First-principles data

* TlHfS$_{2}$Cl in P2$_{1}$/m, monoclinic: GGA-PBEsol (remark: doubtful) electron effective mass 0.76 m0
* Ba$_{5}$Bi$_{2}$OS in P4/mmm, tetragonal: r2SCAN+rVV10 (remark: has imaginary modes; without LO-TO splitting) highest-frequency Γ mode without LO–TO splitting 256 1/cm
* HfRh contact to α-Ga$_{2}$O$_{3}$(0001): r²SCAN γ$_{int}$ -2.75 J/m²
* Mg$_{2}$Pd$_{4}$Cu$_{3}$ in C2/m, monoclinic: r²SCAN volume-normalized absorption cross section of a small nanosphere in water (400–700 nm) 23 μm²/μm³, volume-normalized absorption cross section of a small nanosphere in water (700–1350 nm) 5.1 μm²/μm³
* Pd7Ag4Au in P-1: r²SCAN shortest Pd–Ag distance 2.79 Å, nearest-neighbour spacing d(Pd–Pd) 2.79 Å, nearest-neighbour spacing d(Ag–Ag) 2.80 Å, shortest Pd–Au distance 2.80 Å
* MoS2 in P-6m2: HSE calculated E$_{g}$ (monolayer) 2.15 eV
* MgGeS$_{3}$ in P2$_{1}$/c, monoclinic: r2SCAN+rVV10 atomic volume 24.3 Å^3/atom
* Sc2MgZr in P4/mmm, (101) surface, ending in Zr over Sc: r²SCAN work function Φ 3.48 eV